{"formula": "K3BaHf2W2O12", "sg": "P-4m2", "xc": "r²SCAN", "ρ [g/cm³]": 7.39, "energy relative to competing phases [meV per atom]": 19, "cohesive energy per atom [eV/atom]": 6.25, "DOS(EF) [per eV per atom]": 0.18}
{"formula": "La3Sb2As", "sg": "Immm", "xc": "r²SCAN+rVV10", "ε2 at 0.5 eV excluding the intraband (Drude) term": 7.9, "ε2 at 0.75 eV excluding the intraband (Drude) term": 11, "ε2 at 1 eV excluding the intraband (Drude) term": 11, "ε2 at 1.25 eV excluding the intraband (Drude) term": 11, "ε2 at 1.5 eV excluding the intraband (Drude) term": 11, "ε2 at 2 eV excluding the intraband (Drude) term": 8.8}
{"formula": "Hf5Pt3", "sg": "P-4m2", "case": "uniaxial ε_[001] = +3%, ε⊥ = 0", "xc": "PET-MAD-S 1.6 (machine-learned potential)", "minimum optical phonon frequency ω_min at the Γ point (imaginary modes negative) [cm^-1]": 48.94}
{"formula": "AuAsO4", "sg": "C2/c", "case": "interstitial O", "xc": "r²SCAN with HSE06 band edges", "remark": "further charges may be stable", "N_unpaired (q = +1)": 1, "N_unpaired (q = 0)": 0.00, "N_unpaired (q = -1)": 1}
{"formula": "LiCr2Mo3O12", "sg": "P-1", "xc": "r²SCAN+U", "shear modulus G [GPa]": 34, "E [GPa]": 89}
{"formula": "Cd2Si2As3P", "sg": "C2", "xc": "HSE06", "valence-band Nv*K* at the HSE06 level": 1.1, "hole mass mh along the lowest-mass direction with the HSE06 hybrid functional [m₀]": 0.18, "HSE06-calculated hole mass mh along the highest-mass direction [m₀]": 0.61, "HSE06 minimum direct VB1–VB2 splitting near the VBM [eV]": 0.20, "assured hole Fermi surface complexity factor (HSE06)": 1.1, "assured hole DOS mass mdh calculated with the HSE06 hybrid functional [m₀]": 0.33}
{"formula": "corundum-type In2O3", "sg": "R-3c", "case": "-1.5% (11-20) biaxial strain", "xc": "r²SCAN", "static dielectric constant ε0": 11.8}
{"formula": "wurtzite MgTe", "sg": "P63mc", "xc": "r²SCAN", "static dielectric constant ε0": 7.3, "experiment": "static permittivity 6.1 (β, wurtzite)"}
{"formula": "Ti2CuZn6", "sg": "Cmmm", "xc": "r²SCAN", "elastic constant C44 [GPa]": 76.3, "elastic constant C55 [GPa]": 62.7, "elastic constant C66 [GPa]": 44.4}
{"formula": "NbVMoO6", "sg": "C2/c", "xc": "r²SCAN+U", "formation energy per atom [eV/atom]": -2.50}
{"formula": "MgGa6", "sg": "P4/mmm", "xc": "r²SCAN", "N_4s(EF) of Ga in states/(eV·Ga atom)": 0.10, "N_4p(EF) of Ga in states/(eV·Ga atom)": 0.27}
{"formula": "Al(111) on Cd(0001)", "xc": "r²SCAN+rVV10", "work of separation W_sep [J/m^2]": 1.09, "minimum distance across the interface d_min [angstrom]": 2.87, "contact potential difference [eV]": 0.391}
{"formula": "Sr2YRuO6", "sg": "P4/mmm", "xc": "SevenNet-0 (machine-learned potential)", "formation energy per atom [eV/atom]": -2.26}
{"formula": "β-Na2CuP2O7", "xc": "r²SCAN+U", "incompressibility [GPa]": 49}
{"formula": "Na2TlRhO4", "sg": "P2/m", "xc": "r²SCAN shifted to the HSE06 gap", "computed energy difference ΔE (absorption onset minus band gap) [eV]": 0.64, "direct-transition absorption onset at α = 10 × 10⁴ cm⁻¹ [eV]": 3.04, "direct optical absorption coefficient α at λ = 589 nm [per μm]": 0.00, "ideal solar cell efficiency for a 0.5 μm thick absorber with direct absorption only [%]": 8.1}
{"formula": "CdIn2SiAs4", "sg": "I-42m", "xc": "r²SCAN", "root mean square displacement (RMSD) of silicon atoms along a single axis at 0 K [pm]": 4.9, "root mean square displacement (RMSD) of silicon atoms along a single axis at 300 K [pm]": 9.1, "root mean square displacement (RMSD) of arsenic atoms along a single axis at 0 K [pm]": 4.2, "root mean square displacement (RMSD) of arsenic atoms along a single axis at 300 K [pm]": 9.8, "root mean square displacement (RMSD) of cadmium atoms along a single axis at 0 K [pm]": 4.6, "root mean square displacement (RMSD) of cadmium atoms along a single axis at 300 K [pm]": 12.4}
{"formula": "ordered Mg0.5Cd0.5Te", "sg": "I-42d", "case": "p-type conduction", "xc": "HSE06+SOC", "maximum power factor per unit relaxation time (PF/τ) at 300 K [×10¹⁰ W/(m K² s)]": 6.9, "maximum power factor per unit relaxation time (PF/τ) at 600 K [×10¹⁰ W/(m K² s)]": 20, "maximum power factor per unit relaxation time (PF/τ) at 900 K [×10¹⁰ W/(m K² s)]": 37}
{"formula": "La18.18Hf18.18O63.64 glass", "case": "F(O) center, averaged over sites", "xc": "HSE06", "remark": "this method failed its lab check; a learned potential made the glass; the carrier often lies away from the defect", "ε(+1/0) − Ev [eV]": 4.67, "Ec − ε(+1/0) [eV]": 0.66, "ε(0/-1) − Ev [eV]": 4.54, "Ec − ε(0/-1) [eV]": 0.79, "ε(+1/-1) − Ev [eV]": 4.61, "Ec − ε(+1/-1) [eV]": 0.72}
{"formula": "CsNO3", "sg": "Pmmn", "xc": "r²SCAN", "convex hull distance ΔE_hull [meV per atom]": 0.0, "cohesive energy per atom [eV/atom]": 3.87, "ρ [g/cm³]": 3.69, "experiment": "CsNO3 (hexagonal, P31): density 3.68 g/cm³"}
{"formula": "Mg2Cu2Ga3", "sg": "C2/m", "xc": "r²SCAN", "Cu quadrupolar coupling magnitude [MHz]": 9.28, "highest ν_NQR(Cu) [MHz]": 4.80}
{"formula": "MgInAlS4", "sg": "Imma", "xc": "r²SCAN", "bulk modulus divided by modulus of rigidity": 2.08, "longitudinal sound velocity [km s⁻¹]": 6.31, "transverse elastic wave velocity vt [km s⁻¹]": 3.41, "mean sound speed [km s⁻¹]": 3.81, "Debye temperature (ΘD) [K]": 415, "κ_min [W m-1 K-1]": 0.98}
{"formula": "Sc3IrCu2", "sg": "P-3m1", "xc": "r²SCAN", "bulk resistivity times mean free path along the axis where the product is largest [×10⁻¹⁶ Ω m²]": 14.9}
{"formula": "Nb3PtN", "sg": "Cmcm", "xc": "r²SCAN", "volume per atom [Å³ per atom]": 14.9}
{"formula": "Y5Zr", "sg": "Amm2", "xc": "r²SCAN", "electron population outside the atomic regions per formula unit": 0.29}
{"formula": "SmFe4Co", "sg": "P-6m2", "xc": "r²SCAN", "ρ [g/cm³]": 7.99, "energy relative to competing phases [meV per atom]": 69, "DOS(EF) [per eV per atom]": 0.59}
{"formula": "C16H16N2OS", "sg": "P-1", "xc": "r²SCAN+rVV10", "volume per atom [Å³ per atom]": 9.7}
{"formula": "ordered Mo0.25W0.75O3", "sg": "Pm", "xc": "HSE06", "remark": "doubtful: two programs disagree under PBEsol", "longest W–neighbour distance in the first coordination sphere [angstrom]": 2.187}
{"formula": "EuPd2In7", "sg": "I4/mmm", "xc": "r²SCAN", "computed Eg [eV]": 0.00}
{"formula": "Ba2Ti2NF9", "sg": "P2/c", "xc": "r²SCANh", "magnetic moment [Bohr magnetons per atom]": 0.00}
{"formula": "ZrSeS", "sg": "P-4m2", "xc": "GFN1-xTB (tight binding)", "computed Eg [eV]": 0.48, "experiment": "ZrSeS (P-3m1): band gap 1.46 eV (single crystal, n-type, approximate)"}
{"formula": "ScAgSe2", "sg": "P-3m1", "case": "+0.75% (10-10) biaxial strain", "xc": "HSE06", "remark": "doubtful", "electron effective mass [m₀]": 0.59}
{"formula": "TiBe6", "sg": "I4/mmm", "xc": "r²SCAN", "volume per atom [Å³ per atom]": 9.2}